crystal; symmetry; method; result
iridium platinum germanide IrPt₆Ge; Fm3̄m; DFT (r2SCAN); "shear modulus μ 74 GPa; E-modulus 202 GPa"
Mg₄IrPd₃ intermetallic; P4/mmm; DFT (r2SCAN); "shear modulus μ 52.4 GPa; E-modulus 137 GPa; ν 0.30; calculated density 8.24 g cm⁻³; bulk modulus −V(∂P/∂V) 117 GPa; universal elastic anisotropy (A_U) 0.95"